Simulation summary

Task: estimate the r2SCAN+rVV10 with HSE06 band edges result for the Rh2P (111) (Fm-3m)/Ba3Nb2O8 (0001) (R-3m) contact (remark: this method failed a lab check: a barrier's change between two metals on one substrate).
Answer: ΦBn 3.03 eV and ΦBp 3.16 eV

Task: estimate the r2SCAN+rVV10 with HSE06 band edges result for R-3c Zr3O(0001) on P63/mmc WS2(0001) (remark: this method failed a lab check: a barrier's change between two metals on one substrate).
Answer: ΦBn 0.64 eV and ΦBp 0.86 eV

Q: What does r2SCAN+rVV10 with HSE06 band edges give for Cr (110) on top of β-gallia-type Ga2O3 (100)?
A: The ΦBn is 0.13 eV.

Q: What does r2SCAN with hybrid band edges give for Al0.8In0.2O1.5 on a GaN substrate (remark: a learned potential made the glass; this method failed a lab check: barrier for electrons)?
A: The conduction-band offset ΔEc (Al0.8In0.2O1.5 minus GaN) is 0.982 eV.

Q: What does r2SCAN with HSE06 band edges give for TaNi2Ga on BeTe(110) (remark: this method failed its lab check)?
A: The ΦBn is 1.75 eV and the ΦBp is 0.66 eV.

Q: What does r2SCAN+rVV10 with HSE06 band edges give for the Pd2Si (10-10) (P-62m)/AuI (001) (P42/ncm) contact (remark: this method failed a lab check: a barrier's change between two metals on one substrate)?
A: The ΦBn is 1.18 eV and the ΦBp is 0.92 eV.

Q: What does r2SCAN with HSE06 band edges give for CoSi2 on InAs(110) (remark: this method failed a lab check: a barrier's change between two contacts on one III–V crystal; this method failed a lab check: a barrier's change between two nitrides or other such compounds on Si or Ge)?
A: The ΦBn is -0.41 eV and the ΦBp is 0.66 eV.

Task: estimate the r2SCAN+rVV10 with HSE06 band edges result for the Gd2BiO2 (001) (I4/mmm)/BaO (100) (Fm-3m) contact (remark: this method failed a lab check: a barrier's change between two metals on one substrate; 4f levels left out).
Answer: ΦBn -0.0639 eV and ΦBp 3.29 eV

Q: What does r2SCAN with HSE06 band edges give for the IrSi/Si (100) metal-semiconductor junction, with Zr segregation (remark: this method failed its lab check)?
A: The ΦBn is 0.53 eV and the ΦBp is 0.59 eV.

Q: What does r2SCAN+rVV10 with HSE06 band edges give for the SrGa4 (101) (I4/mmm)/Ge2Sb2Te5 (0001) (P-3m1) contact (remark: this method failed a lab check: a barrier's change between two metals on one substrate)?
A: The ΦBn is 0.12 eV and the ΦBp is 0.22 eV.

Q: What does r2SCAN+rVV10 with HSE06 band edges give for the Mo5Ge3 (101) (I4/mcm)/InF3 (01-12) (R-3c) contact (remark: this method failed a lab check: a barrier's change between two metals on one substrate)?
A: The ΦBn is 0.781 eV and the ΦBp is 5.66 eV.

Q: What does r2SCAN+rVV10 with HSE06 band edges give for Pd (111) on top of La2O3 (0001)?
A: The ΦBn is 2.95 eV.

Q: What does r2SCAN+rVV10 with HSE06 band edges give for the Ti2AlC (0001) (P63/mmc)/In2Ge2O7 (110) (C2/m) contact (remark: this method failed a lab check: a barrier's change between two metals on one substrate)?
A: The ΦBn is -0.37 eV and the ΦBp is 4.24 eV.

Task: estimate the r2SCAN+rVV10 with HSE06 band edges result for the MgAu (110) (Pm-3m)/Sr2Nb2O7 (010) (Cmc21) contact (remark: this method failed a lab check: a barrier's change between two metals on one substrate).
Answer: ΦBn -0.136 eV and ΦBp 4.19 eV

Q: What does r2SCAN+rVV10 with HSE06 band edges give for the NbN (100) (Fm-3m)/YPO4 (110) (I41/amd) contact (remark: this method failed a lab check: a barrier's change between two metals on one substrate)?
A: The ΦBn is 2.31 eV and the ΦBp is 5.56 eV.

Q: What does r2SCAN+rVV10 with HSE06 band edges give for Rh(001) on HfO2(100) (polar orthorhombic hafnia structure)?
A: The ΦBn is 2.49 eV.

Q: What does r2SCAN with hybrid band edges give for amorphous Al0.8Mg0.2O1.02N0.25 on GaN (remark: a learned potential made the glass; this method failed a lab check: barrier for electrons)?
A: The conduction-band offset ΔEc (Al0.8Mg0.2O1.02N0.25 minus GaN) is 2.07 eV.

Task: estimate the r2SCAN+rVV10 with HSE06 band edges result for the ScPt (110) (Pm-3m)/Rb2Se (110) (Fm-3m) contact (remark: this method failed a lab check: a barrier's change between two metals on one substrate).
Answer: ΦBn 0.25 eV and ΦBp 2.38 eV

Q: What does r2SCAN+rVV10 with HSE06 band edges give for Fm-3m Co2FeAl(111) on P42/nmc HfO2(101) (remark: this method failed a lab check: a barrier's change between two metals on one substrate)?
A: The ΦBn is 2.45 eV and the ΦBp is 3.86 eV.

Task: estimate the r2SCAN with HSE06 band edges result for the LaCu2/AlGaN2 (0001) metal-semiconductor junction (remark: this method failed its lab check).
Answer: ΦBn 1.52 eV and ΦBp 2.66 eV

Task: estimate the r²SCAN result for P in place of Ge at the interface of NiGe(101) on Ge(111) (1.79×10¹⁴ per cm²) (remark: an idealized interface; this method failed its lab check).
Answer: n-type SBH 0.28 eV and barrier height for hole injection from the contact 0.08 eV

Q: What does r2SCAN with HSE06 band edges give for the ScAs/3C-SiC (110) metal-semiconductor junction (remark: this method failed its lab check)?
A: The ΦBn is 0.54 eV and the ΦBp is 1.68 eV.

Task: estimate the r2SCAN with HSE06 band edges result for Sn4As3 on ZnO(0001) (remark: this method failed its lab check).
Answer: ΦBn -0.38 eV and ΦBp 2.88 eV

Task: estimate the r2SCAN+rVV10 with HSE06 band edges result for the FeCo (110) (Pm-3m)/MgAl2O4 (110) (Fd-3m) contact (remark: this method failed a lab check: a barrier's change between two metals on one substrate).
Answer: ΦBn 3.25 eV and ΦBp 4.02 eV

Task: estimate the r2SCAN with HSE06 band edges result for the ZrRu/GaAs (100) metal-semiconductor junction (remark: this method failed its lab check).
Answer: ΦBn 0.44 eV and ΦBp 0.79 eV

Q: What does r2SCAN+rVV10 with HSE06 band edges give for Pm-3m PrB6(111) on P3121 GaPO4(0001) (remark: this method failed a lab check: a barrier's change between two metals on one substrate; 4f levels left out)?
A: The ΦBn is 2.62 eV and the ΦBp is 4.09 eV.

Task: estimate the r2SCAN+rVV10 with HSE06 band edges result for Ni (111) on top of La2SiO5 (100).
Answer: ΦBn 2.74 eV

Q: What does r2SCAN with HSE06 band edges give for RuGa on O-terminated diamond(111) (remark: this method failed its lab check)?
A: The ΦBn is 4.24 eV and the ΦBp is 1.05 eV.

Task: estimate the r2SCAN+rVV10 with HSE06 band edges result for Pm-3m MgAg(100) on Pna21 MgSiN2(100) (remark: this method failed a lab check: a barrier's change between two metals on one substrate).
Answer: ΦBn 2.70 eV and ΦBp 2.88 eV

Q: What does r2SCAN+rVV10 with HSE06 band edges give for Fm-3m Al(111) on P4/nmm LaCuOSe(101), fit 2 (remark: this method failed a lab check: a barrier's change between two metals on one substrate)?
A: The ΦBn is 1.44 eV and the ΦBp is 1.18 eV.

Q: What does r2SCAN+rVV10 with HSE06 band edges give for CuAu (101) on top of ZnO (11−20)?
A: The ΦBn is 0.48 eV.

Task: estimate the r2SCAN with HSE06 band edges result for the Ga/ZnO (000-1) metal-semiconductor junction (remark: this method failed its lab check).
Answer: ΦBn -0.33 eV and ΦBp 2.83 eV